According to r2SCAN+U, V₃SnO₉ (Cc, No. 9) (remark: the magnetic order is undecided) has a total magnetic moment per atom of 0.1 μ_B/atom.

According to r2SCAN+U, Mn₂LuO₅ (Pbam, No. 55) has a total magnetic moment per atom of 0.0 μ_B/atom.

At the GGA-PBEsol level, Co₃Ru₆Mo (P3m1, No. 156) shows a total magnetic moment per atom of 0.4 μ_B/atom.

According to r2SCAN+U, OsFeRbO₆ (P312, No. 149) has a total magnetic moment per atom of 0.0 μ_B/atom.

According to r²SCAN, Fr4Pa3O10 (I4/mmm) has a total magnetic moment per atom of 0.0 μ_B/atom.

According to r2SCAN+rVV10, C₄H₂CuN₂O₂ (C2/c, No. 15) has a total magnetic moment per atom of 0.0 μ_B/atom.

According to r²SCAN, ZnHg₃Mg₄Li₈P₈ (P-4, No. 81) has a total magnetic moment per atom of 0.0 μ_B/atom.

At the HSE level, Sc₂YN₃ (P-3m1, No. 164) shows a total magnetic moment per atom of 0.0 μ_B/atom.